formula  symmetry  functional  remark  result
Pr2Fe2O3Se2  I4/mmm  PBEsol+SOC  other calculations of this phase find no net moment  net magnetic moment 10.46 μB per formula unit
tetragonal Fe₃Ni₂  P4/mmm  DFT-PBE  -  net magnetic moment 8.99 μB per formula unit
tetragonal RbPd₅Pb₃  P4/mmm  DFT (r2SCAN)  -  total spin moment 0.00 μB per formula unit
tetragonal CaRh₂As₂  I4/mmm  DFT (r2SCAN)  the magnetic order is undecided  magnetic moment 0.00 μB per formula unit
rhombohedral Cs₂LiHg₃F₁₂  R-3  DFT (r2SCAN)  -  total magnetic moment 0.00 μB per formula unit
B2 NiMn  Pm-3m  LDA+SOC  -  total magnetic moment per formula unit 4.22 μB
Ba5CaC12O12N12  P-1  r2SCAN+rVV10  -  total spin moment per formula unit 0.00 μB
tetragonal ScTiFe₄Ge₂  P4/mmm  DFT (r2SCAN)  -  magnetic moment per formula unit 8.62 μB
Fe3V3Mo2O18  P21/m  r2SCAN+U  the magnetic order is undecided  net moment per formula unit 0.00 μB
orthorhombic HfZr₂VN₄  Cmmm  DFT-PBEsol  another spin order may be lower  magnetic moment 1.04 μB per formula unit
Pu4Ru7Ge6  Im-3m  DFT (r2SCAN)  -  magnetic moment 16.96 μB per formula unit
orthorhombic MgCrFe₄O₈  Imm2  DFT (r2SCAN)  another spin order may be lower  net magnetic moment 3.63 μB per formula unit
LiNiF4  P2  r2SCAN+U  the magnetic order is undecided  net moment 0.00 μB/formula unit
γ′-trinickel aluminide  Pm-3m  DFT-PBEsol  -  magnetic moment per formula unit 0.72 μB
tetragonal Mn₄CoPd₁₅  P4/mmm  DFT-PBEsol  another spin order may be lower  magnetic moment 21.55 μB/formula unit
HfVMo  Imma  DFT (r2SCAN)  -  net magnetic moment 0.00 μB per formula unit
BaGa2Si2As2  R-3m  r2SCAN+rVV10  -  net moment per formula unit 0.00 μB
orthorhombic Cu₄GeO₄  Immm  DFT (r2SCAN)  -  total magnetic moment 0.00 μB/formula unit
tetragonal AcAu₂  I4₁/amd  DFT (r2SCAN)  -  magnetic moment per formula unit 0.00 μB
rock salt lanthanum monoselenide  Fm-3m  r2SCAN+rVV10  -  net magnetic moment 0.00 μB per formula unit
orthorhombic Ba₂Si (dibarium silicide)  Pnma  r2SCAN+rVV10  -  net moment per formula unit 0.00 μB
monoclinic HfMn₂Pd₈  C2/m  DFT (r2SCAN)  -  magnetic moment 0.00 μB per formula unit
monoclinic Sr(OH)₂·H₂O  Pc  r2SCAN+rVV10  -  net moment 0.00 μB/formula unit
monoclinic ScHfTi₂N₅  Cm  DFT-PBEsol  -  net magnetic moment 0.00 μB/formula unit
tetragonal Ga₂GeSe  I-42d  vdW-DF-cx  -  total spin moment 0.00 μB per formula unit
monoclinic Mn₂F₃I  Cm  r2SCAN+D3(BJ)  not the ground state  net magnetic moment 10.00 μB per formula unit
tetragonal GaBP₂  P-4m2  DFT (r2SCAN)  -  net moment 0.00 μB/formula unit
cubic TcSi  Pm-3m  r2SCAN+rVV10  -  net magnetic moment 0.00 μB per formula unit
tetragonal PrFeB₄  I4/mmm  DFT (r2SCAN)  4f moments left out  total spin moment 0.00 μB per formula unit
TiNb2CrN4  R3m  DFT-PBEsol  another spin order may be lower  total magnetization per formula unit 1.91 Bohr magnetons
Hg2CdTe3  Cc  DFT (r2SCAN)  -  total spin moment per formula unit 0.00 μB
ZrCuBi  F-43m  DFT-PBE  -  magnetic moment per formula unit 0.00 μB